Computed values

Pd6Pt3Zn (#11) was studied in DFT (r2SCAN), where its mean atomic volume equals 15 A^3/atom.